## gallium orthotantalate (GaTaO4) in I4_1md, No. 109
r2SCAN+U results
remark: with a line 86% as strong at 495 cm⁻¹
ν (strongest IR line): 226 cm⁻¹